G0W0 with the Bethe-Salpeter equation (from r2SCAN) run on As3Cl7 (space group P-1) finished: theoretical optical gap by G0W0 and the Bethe-Salpeter equation = 2.46 eV, energy of the lowest direct exciton by G0W0 and the Bethe-Salpeter equation = 2.48 eV, theoretical binding energy of the exciton that the optical gap counts = 1.72 eV
G0W0 with the Bethe-Salpeter equation (from r2SCAN) run on AlN₃SiSr (space group P2₁, #4) finished: theoretical optical gap by G0W0 and the Bethe-Salpeter equation = 4.90 eV, energy of the lowest direct exciton by G0W0 and the Bethe-Salpeter equation = 4.95 eV, theoretical binding energy of the exciton that the optical gap counts = 0.46 eV
G0W0 with the Wannier-Mott model (from r2SCAN) run on Al₂SiTe (space group I4̄2d, #122) (remark: with the binding by the Wannier-Mott model) finished: theoretical optical gap by G0W0 and the Bethe-Salpeter equation = 1.83 eV, energy of the lowest direct exciton by G0W0 and the Bethe-Salpeter equation = 1.83 eV